| Formula | Space group | System | Functional | Remark | Result |
|---|---|---|---|---|---|
| rhombohedral Ga₂AlB₂N₅ | R3m | - | PET-MAD-S 1.6 (machine-learned potential) | without LO-TO splitting | ω_max(Γ) 1218 cm-1 |
| orthorhombic MnGa | Cmcm | +1.2% shear strain between [100] and [010] | PET-OMat-S (machine-learned potential) | - | lowest Γ-point phonon frequency excluding acoustic modes (imaginary reported as negative) 52.52 cm-1 |
| orthorhombic Ti₅Ga₂Si₂ | Cmce | - | r2SCAN meta-GGA | - | spectral reflectance R(λ) at 450 nm 48 %; spectral reflectance R(λ) at 550 nm 51 %; spectral reflectance R(λ) at 633 nm 52 %; spectral reflectance R(λ) at 650 nm 52 % |
| orthorhombic ScNi₆Zn₆ | Immm | - | r2SCAN meta-GGA | - | average Sc Bader charge 1.63 e; average Ni Bader charge -0.37 e; average Zn Bader charge 0.10 e |